Task: estimate the r2SCAN+rVV10 result for Cd3MnTe4 (Pmn21).
Answer: net magnetization 0.00 μB per atom

Q: What does r2SCAN+rVV10, for the best-conducting or the mean polarisation give for BaAcTe2 (P4/mmm)?
A: The energy of the lowest-lying plasmon mode for the most conducting or the mean polarization is 1.58 eV.